Simulation summary

- γ-Fe2SiO4 [Fd-3m]: hybrid DFT (HSE06) total spin moment 0.00 μB/formula unit
- Mg₂FeB₆ [Pbam]: DFT (r2SCAN) total spin moment 0.00 μB/formula unit
- BeP₂N₄ [I4̄2d]: DFT-PBE total spin moment 0.00 μB/formula unit
- PdCO₃ [P2₁/m]: HSE06+D3 total spin moment 0.00 μB/formula unit
- TaFe [Cmmm]: DFT-PBE total spin moment 0.00 μB/formula unit
- K₂CoF₆ [Fm3̄m]: hybrid DFT (HSE06) total spin moment 0.00 μB/formula unit
- Mn₃Pd₃Ge₂As [P6̄2m]: DFT (r2SCAN) total spin moment 10.6 μB/formula unit
- Tl₂CdSnS₄ [P4/nbm]: DFT (r2SCAN) total spin moment 0.00 μB/formula unit
- TlGdSe4 [P4/nbm]: r2SCAN+rVV10 total spin moment 0.00 μB/formula unit
- CoAl(BO3)2 [R32]: DFT (r2SCAN) total spin moment 0.00 μB/formula unit
- Sc₃Si₂ [P4/mbm]: DFT (r2SCAN) (remark: the magnetic order is undecided) total spin moment 0.6 μB/formula unit
- Bi₃O₂S₃ [I4/mmm]: HSEsol total spin moment 0.00 μB/formula unit
- Sb₄Se₃ [Pnma]: HSE06+D3 total spin moment 0.00 μB/formula unit
- SnGe3 [I-42d]: hybrid DFT (HSE06) total spin moment 0.00 μB/formula unit
- K₈SrCaW₄ReO₂₀(AsO₄) [P1]: DFT (r2SCAN) total spin moment 0.00 μB/formula unit
- Ag₃PS₄ [Pmn2₁]: DFT (r2SCAN) total spin moment 0.00 μB/formula unit
- Li6MoAs3 [C2/m]: DFT (r2SCAN) total spin moment 0.00 μB/formula unit
- Mg₄CoCu₃ [P4/mmm]: LAK (remark: another spin order may be lower) total spin moment 1.33 μB/formula unit
- Ti₂AlB₂ [R3̄m]: DFT (r2SCAN) total spin moment 0.00 μB/formula unit
- HfRe₂ [P6₃/mmc]: DFT (r2SCAN) total spin moment 0.00 μB/formula unit
- SbSiTe₃ [R3̄]: r2SCAN+D4 total spin moment 0.00 μB/formula unit
- CeMo6S8 [R-3]: DFT (r2SCAN) total spin moment 0.00 μB/formula unit
- Sr2CuO2(CO3) [I-42m]: r2SCAN+U total spin moment 0.00 μB/formula unit
- TlIn₁₁Th₂(BO₃)₁₄ [R3̄]: DFT (r2SCAN) total spin moment 0.00 μB/formula unit
- Ac₂MgTiO₆ [P2₁/m]: DFT (r2SCAN) total spin moment 0.00 μB/formula unit
- LaZrBO5 [C2/c]: DFT-PBE total spin moment 0.00 μB/formula unit
- LiNiFeO₄ [P1̄]: DFT (r2SCAN) total spin moment 0.00 μB/formula unit
- NiTaO₄ [I4₁md]: HISS total spin moment 1.00 μB/formula unit
- RbYSe₂ [P6₃/mmc]: DFT (r2SCAN) total spin moment 0.00 μB/formula unit
- Zr2O(PO4)2 [Cmce]: DFT (r2SCAN) total spin moment 0.00 μB/formula unit
- Rb₂AgNbS₄ [Fddd]: DFT (r2SCAN) total spin moment 0.00 μB/formula unit
- La₄VP₂Se [P2/m]: DFT (LDA) (remark: not the ground state) total spin moment 3.92 μB/formula unit